{"formula": "Ta2Ir3Co3", "sg": "Pm", "case": "on the lattice of Mo2Ir3Co3", "xc": "PBEsol+DMFT", "electronic specific heat coefficient Cel/T [mJ/(mol K²)]": 14.784}
{"formula": "tetragonal SrNi2Si2N", "sg": "I4/mmm", "case": "+1% uniaxial strain parallel to [100]", "xc": "PBEsol+DMFT", "electronic specific heat coefficient Cel/T [mJ/(mol K²)]": 5.724}